Computed values

| Formula | Space group | System | Method | Lowest optical phonon at the zone centre (negative if imaginary) [cm⁻¹] |
|---|---|---|---|---|
| Al2GaP3 | R3 | - | GFN1-xTB (tight binding) | 85.02 |
| B2 CoAl | Pm-3m | +2% biaxial strain in the (111) plane | EAM (force field) | 257.9 |